{"compound": "EuHPO4", "space_group": "P21/c", "method": "r2SCAN meta-GGA", "E_form [eV/atom]": -2.54}
{"compound": "ordered Sn0.6Si0.4", "space_group": "I41/amd", "method": "HISS", "remark": "doubtful", "computed min. direct gap [eV]": 0.513}
{"compound": "RbLiNpBr5", "space_group": "C2/c", "method": "r2SCAN+rVV10", "Li–Br nearest-neighbor distance [Å]": 2.49, "Np–Br nearest-neighbor distance [Å]": 2.88, "Rb–Br nearest-neighbor distance [Å]": 3.35}
{"compound": "intermetallic Nb2Ru3Sn2", "space_group": "R3m", "method": "r2SCAN meta-GGA", "specific isochoric heat capacity c_v at T = 298 K [J g⁻¹ K⁻¹]": 0.225}
{"compound": "Fm-3m HfN(100) on P-6m2 WC(10-10)", "method": "r2SCAN+rVV10", "work of separation [J/m2]": 3.54, "d_min (film–substrate) [Å]": 2.22, "CPD [eV]": -3.29}
{"compound": "lithium orthogermanate (Li4GeO4)", "space_group": "Cmcm", "method": "r2SCAN meta-GGA", "average Bader volume of Li [Å3]": 3.0, "average Bader volume of Ge [Å3]": 7.9, "average Bader volume of O [Å3]": 16.4}
{"compound": "sodium copper titanium sulfide (NaCuTiS3)", "space_group": "Pnma", "method": "HSE06 hybrid DFT", "computed minimum direct band gap [eV]": 0.93}
{"compound": "intermetallic Y4PtGa12", "space_group": "Im-3m", "method": "r2SCAN meta-GGA", "imaginary part of the interband dielectric function at 3 eV": 17, "imaginary part of the interband dielectric function at 5 eV": 8.5}
{"compound": "scandium indium telluride (ScInTe3)", "space_group": "Cmc21", "system": "neutral tellurium-site vacancy (VTe), Te-rich", "method": "r2SCAN+rVV10", "defect formation energy [eV]": 1.85}
{"compound": "Cs2Pu3O8(TeO3)2", "space_group": "P-1", "method": "r2SCAN+U", "volume magnetization μ_0M [T]": 0.17}
{"compound": "vanadium titanium niobium sulfide (VTiNbS6)", "space_group": "Cm", "system": "-2.25% uniaxial deformation along [010]", "method": "HSE06+D3(BJ)", "magnetic moment [μB per atom]": 0.22}
{"compound": "iridium palladium nickel silicide (IrPdNi2Si2)", "space_group": "P4mm", "method": "HSE06 hybrid DFT", "cell volume per atom [Å³/atom]": 12.2}